Computed values

According to r²SCAN+rVV10, IrPtP [F4̄3m] has a density of 15.81 g/cm³, an energy above competing phases of 131 meV/atom, a cohesive energy of 6.10 eV/atom and a states at Fermi level of 0.63 per eV per atom.
At the r²SCAN+rVV10 level, LiAlC [P4/nmm] shows a density of 2.35 g/cm³, an energy above competing phases of 60 meV/atom and a cohesive energy of 4.53 eV/atom.
At the r2SCAN level, CuZnS₂ [P3m1] shows a density of 4.38 g/cm³, an energy above competing phases of 17 meV/atom, a cohesive energy of 3.44 eV/atom and a states at Fermi level of 0.31 per eV per atom.
According to r²SCAN+rVV10, ScOI [P4/nmm] has a density of 4.99 g/cm³, an energy above competing phases of 38 meV/atom and a cohesive energy of 5.64 eV/atom.
According to r2SCAN, Sr₂YCu₃O₇ [Pmmm] has a density of 5.83 g/cm³, an energy above competing phases of 19 meV/atom, a cohesive energy of 5.10 eV/atom and a states at Fermi level of 0.18 per eV per atom.
At the r²SCAN+rVV10 level, NaNbOCl₄ [C2] shows a density of 2.81 g/cm³, an energy above competing phases of 14 meV/atom and a cohesive energy of 4.30 eV/atom.
At the r²SCAN+rVV10 level, NaCu₂O₂ [Pnma] shows a density of 5.22 g/cm³, an energy above competing phases of -42 meV/atom and a cohesive energy of 4.04 eV/atom.
At the r²SCAN+rVV10 level, LiSn4Se8 [F-43m] shows a density of 5.53 g/cm³, an energy above competing phases of 8 meV/atom, a cohesive energy of 3.41 eV/atom and a states at Fermi level of 0.20 per eV per atom.
At the optB86b-vdW level, Bi₄GeTe₇ [P3̄m1] shows a density of 7.49 g/cm³ and an energy above competing phases of 2 meV/atom. Experimentally, Bi4GeTe7 (P-3m1) has a density of 7.638 g/cm³ (trigonal, calculated from X-ray cell).
At the r2SCAN level, Mg₂MnNCl₃ [P3m1] shows a density of 2.67 g/cm³, a cohesive energy of 3.71 eV/atom and a states at Fermi level of 0.035 per eV per atom.
At the PBEsol level, CaAuSb [F-43m] shows a density of 7.906 g/cm³, a mean distance to the nearest neighbour of 2.903 Å, a lattice constant a of 6.705 Å and a mean distance from the Sb site to its 4 nearest neighbours of 2.903 Å.
At the optB86b-vdW level, PbHgF₄ [Fddd] shows a density of 8.36 g/cm³.
At the r²SCAN+U+rVV10 level, LiMnTcBr₆ [P312] shows a density of 4.58 g/cm³ and an energy above competing phases of 21 meV/atom.
According to r2SCAN, FeCoAs₂ [Pmc2₁] has a density of 8.03 g/cm³, an energy above competing phases of 99 meV/atom, a cohesive energy of 3.92 eV/atom and a states at Fermi level of 0.32 per eV per atom.
At the r2SCAN level, InF3 [R-3c] shows a density of 4.83 g/cm³, an energy above competing phases of -920 meV/atom and a cohesive energy of 4.04 eV/atom. Experimentally, InF3 (R-3c) has a density of 4.39 g/cm³ (hexagonal, 298 K) and a cohesive energy of 4.31 eV per atom (heats of formation).
At the r2SCAN level, Li₂TaB₄ [P6/mmm] shows a density of 5.11 g/cm³, a cohesive energy of 5.64 eV/atom and a states at Fermi level of 0.12 per eV per atom.
According to r2SCAN, SrPd3Be [Pm-3m] has a density of 8.00 g/cm³, an energy above competing phases of 79 meV/atom and a states at Fermi level of 0.26 per eV per atom.
At the r2SCAN level, Mo₂Ga₂C [P6₃/mmc] shows a density of 7.89 g/cm³, an energy above competing phases of 22 meV/atom, a cohesive energy of 5.06 eV/atom and a states at Fermi level of 0.35 per eV per atom.
According to r2SCAN, LiAcTl2 [Fm-3m] has a density of 9.07 g/cm³, an energy above competing phases of 58 meV/atom, a cohesive energy of 2.71 eV/atom and a states at Fermi level of 0.31 per eV per atom.
According to r2SCAN, cubic perovskite calcium tin oxide has a density of 5.30 g/cm³ and a cohesive energy of 5.10 eV/atom. In experiments on CaSnO3 (perovskite type, Pnma), the density is 5.572 g/cm³ (X-ray cell volume).
At the PBE level, LiNbO2 [P63/mmc] shows a density of 5.63 g/cm³, an energy above competing phases of -91 meV/atom and a cohesive energy of 6.10 eV/atom.
According to r²SCAN+rVV10, Zn₂(Se₂O₄)(SeO₃) [P1] has a density of 4.32 g/cm³ and an energy above competing phases of 72 meV/atom.
At the r2SCAN level, zinc carbodiimide [I4̄2d] shows a density of 3.35 g/cm³, an energy above competing phases of -131 meV/atom and a cohesive energy of 4.81 eV/atom.
At the PBEsol level, lanthanum dialuminide [P6/mmm] shows a density of 4.55 g/cm³ and a states at Fermi level of 0.56 per eV per atom. In the lab, LaAl2 (Fd-3m) shows a density of 4.74 g/cm³ (X-ray density).